{"formula": "CsCl-type MnRh", "xc": "r2SCAN", "per-axis rms displacement of Mn atoms from equilibrium at 298 K [Å]": 0.076, "per-axis rms displacement of Rh atoms from equilibrium at 298 K [Å]": 0.077}
{"formula": "ZnTe", "xc": "r2SCAN+rVV10", "per-axis rms displacement of Zn atoms from equilibrium at 298 K [Å]": 0.122, "per-axis rms displacement of Te atoms from equilibrium at 298 K [Å]": 0.104}
{"formula": "SrZnNiF6", "sg": "P-31c", "xc": "r2SCAN+U", "per-axis rms displacement of Sr atoms from equilibrium at 298 K [Å]": 0.097, "per-axis rms displacement of Zn atoms from equilibrium at 298 K [Å]": 0.098, "per-axis rms displacement of Ni atoms from equilibrium at 298 K [Å]": 0.093, "per-axis rms displacement of F atoms from equilibrium at 298 K [Å]": 0.127}
{"formula": "K3AuSe2", "sg": "R-3c", "xc": "r2SCAN+rVV10", "per-axis rms displacement of K atoms from equilibrium at 298 K [Å]": 0.166, "per-axis rms displacement of Au atoms from equilibrium at 298 K [Å]": 0.145, "per-axis rms displacement of Se atoms from equilibrium at 298 K [Å]": 0.152}
{"formula": "Be2PN3", "sg": "Cmc2_1", "xc": "r2SCAN", "per-axis rms displacement of Be atoms from equilibrium at 298 K [Å]": 0.065, "per-axis rms displacement of P atoms from equilibrium at 298 K [Å]": 0.044, "per-axis rms displacement of N atoms from equilibrium at 298 K [Å]": 0.053}
{"formula": "Li2MnF6", "sg": "P-3m1", "xc": "r2SCAN+U", "per-axis rms displacement of Li atoms from equilibrium at 298 K [Å]": 0.137, "per-axis rms displacement of Mn atoms from equilibrium at 298 K [Å]": 0.077, "per-axis rms displacement of F atoms from equilibrium at 298 K [Å]": 0.101}
{"formula": "indium β-alumina (InAl11O17)", "xc": "r2SCAN", "per-axis rms displacement of In atoms from equilibrium at 298 K [Å]": 0.181, "per-axis rms displacement of Al atoms from equilibrium at 298 K [Å]": 0.059, "per-axis rms displacement of O atoms from equilibrium at 298 K [Å]": 0.069}
{"formula": "Al2SeO6", "sg": "Pnnm", "xc": "r2SCAN", "per-axis rms displacement of Al atoms from equilibrium at 298 K [Å]": 0.057, "per-axis rms displacement of Se atoms from equilibrium at 298 K [Å]": 0.048, "per-axis rms displacement of O atoms from equilibrium at 298 K [Å]": 0.062}
{"formula": "CaGa4O7", "sg": "C2/c", "xc": "r2SCAN", "per-axis rms displacement of Ca atoms from equilibrium at 298 K [Å]": 0.089, "per-axis rms displacement of Ga atoms from equilibrium at 298 K [Å]": 0.079, "per-axis rms displacement of O atoms from equilibrium at 298 K [Å]": 0.098}
{"formula": "Ba2In2O5", "sg": "C2/m", "xc": "r2SCAN", "per-axis rms displacement of Ba atoms from equilibrium at 298 K [Å]": 0.097, "per-axis rms displacement of In atoms from equilibrium at 298 K [Å]": 0.079, "per-axis rms displacement of O atoms from equilibrium at 298 K [Å]": 0.107}
{"formula": "Ca2AgCuF8", "sg": "P-1", "xc": "r2SCAN", "per-axis rms displacement of Ag atoms from equilibrium at 298 K [Å]": 0.097, "per-axis rms displacement of Ca atoms from equilibrium at 298 K [Å]": 0.089, "per-axis rms displacement of Cu atoms from equilibrium at 298 K [Å]": 0.103, "per-axis rms displacement of F atoms from equilibrium at 298 K [Å]": 0.114}
{"formula": "barite (BaSO4)", "xc": "r2SCAN", "per-axis rms displacement of Ba atoms from equilibrium at 298 K [Å]": 0.106, "per-axis rms displacement of S atoms from equilibrium at 298 K [Å]": 0.095, "per-axis rms displacement of O atoms from equilibrium at 298 K [Å]": 0.133}
{"formula": "CsMnO4", "sg": "Pnma", "xc": "r2SCAN", "per-axis rms displacement of Cs atoms from equilibrium at 298 K [Å]": 0.170, "per-axis rms displacement of Mn atoms from equilibrium at 298 K [Å]": 0.167, "per-axis rms displacement of O atoms from equilibrium at 298 K [Å]": 0.215}
{"formula": "SrWF5", "sg": "C2/c", "xc": "r2SCAN+U", "per-axis rms displacement of Sr atoms from equilibrium at 298 K [Å]": 0.097, "per-axis rms displacement of W atoms from equilibrium at 298 K [Å]": 0.087, "per-axis rms displacement of F atoms from equilibrium at 298 K [Å]": 0.173}
{"formula": "Ti2Si", "sg": "P-62m", "xc": "r2SCAN", "per-axis rms displacement of Ti atoms from equilibrium at 298 K [Å]": 0.065, "per-axis rms displacement of Si atoms from equilibrium at 298 K [Å]": 0.070}
{"formula": "MgAs2Te4", "sg": "R-3m", "xc": "r2SCAN+rVV10", "per-axis rms displacement of Mg atoms from equilibrium at 298 K [Å]": 0.119, "per-axis rms displacement of As atoms from equilibrium at 298 K [Å]": 0.127, "per-axis rms displacement of Te atoms from equilibrium at 298 K [Å]": 0.106}
{"formula": "Ca2Pb", "sg": "Pnma", "xc": "r2SCAN", "per-axis rms displacement of Ca atoms from equilibrium at 298 K [Å]": 0.130, "per-axis rms displacement of Pb atoms from equilibrium at 298 K [Å]": 0.119}
{"formula": "zinc blende MgS", "xc": "r2SCAN", "per-axis rms displacement of Mg atoms from equilibrium at 298 K [Å]": 0.112, "per-axis rms displacement of S atoms from equilibrium at 298 K [Å]": 0.105}
{"formula": "CuS2O7", "sg": "P-1", "xc": "r2SCAN", "per-axis rms displacement of Cu atoms from equilibrium at 298 K [Å]": 0.111, "per-axis rms displacement of S atoms from equilibrium at 298 K [Å]": 0.108, "per-axis rms displacement of O atoms from equilibrium at 298 K [Å]": 0.134}
{"formula": "Zn3GaCr8S16", "sg": "R3m", "xc": "r2SCAN", "per-axis rms displacement of Zn atoms from equilibrium at 298 K [Å]": 0.089, "per-axis rms displacement of Ga atoms from equilibrium at 298 K [Å]": 0.080, "per-axis rms displacement of Cr atoms from equilibrium at 298 K [Å]": 0.073, "per-axis rms displacement of S atoms from equilibrium at 298 K [Å]": 0.077}
{"formula": "YNi2Ge2", "sg": "I4/mmm", "xc": "r2SCAN", "per-axis rms displacement of Y atoms from equilibrium at 298 K [Å]": 0.080, "per-axis rms displacement of Ni atoms from equilibrium at 298 K [Å]": 0.095, "per-axis rms displacement of Ge atoms from equilibrium at 298 K [Å]": 0.085}
{"formula": "LiCrMo2O8", "sg": "P-1", "xc": "r2SCAN+U", "per-axis rms displacement of Li atoms from equilibrium at 298 K [Å]": 0.144, "per-axis rms displacement of Cr atoms from equilibrium at 298 K [Å]": 0.072, "per-axis rms displacement of Mo atoms from equilibrium at 298 K [Å]": 0.084, "per-axis rms displacement of O atoms from equilibrium at 298 K [Å]": 0.111}
{"formula": "NaGaTe2", "sg": "I4/mcm", "xc": "r2SCAN+rVV10", "per-axis rms displacement of Na atoms from equilibrium at 298 K [Å]": 0.220, "per-axis rms displacement of Ga atoms from equilibrium at 298 K [Å]": 0.125, "per-axis rms displacement of Te atoms from equilibrium at 298 K [Å]": 0.127}
{"formula": "Bi2SnSe4", "sg": "R-3m", "xc": "r2SCAN+rVV10", "per-axis rms displacement of Bi atoms from equilibrium at 298 K [Å]": 0.123, "per-axis rms displacement of Sn atoms from equilibrium at 298 K [Å]": 0.127, "per-axis rms displacement of Se atoms from equilibrium at 298 K [Å]": 0.114}
{"formula": "CaZrV2O8", "sg": "I-4m2", "xc": "r2SCAN", "per-axis rms displacement of Ca atoms from equilibrium at 298 K [Å]": 0.075, "per-axis rms displacement of Zr atoms from equilibrium at 298 K [Å]": 0.068, "per-axis rms displacement of V atoms from equilibrium at 298 K [Å]": 0.067, "per-axis rms displacement of O atoms from equilibrium at 298 K [Å]": 0.096}